C6H6N4O3Pb [P-1, no. 2]
functional: r2SCAN+rVV10
stiffness matrix element C24: 6.4 GPa
stiffness matrix element C25: -1.2 GPa
stiffness matrix element C26: 12.9 GPa
stiffness matrix element C34: 2.5 GPa
stiffness matrix element C35: -1.3 GPa
stiffness matrix element C36: 1.0 GPa

X2-Y2SiO5 [C2/c], Zr on Y's site, site 8f at 0.14 0.12 0.84
functional: HSE06
trap level Et − Ev (0/+): 5.43 eV
trap depth Ec − Et (0/+): 1.07 eV
trap level Et − Ev (-/0): 6.15 eV
trap depth Ec − Et (-/0): 0.35 eV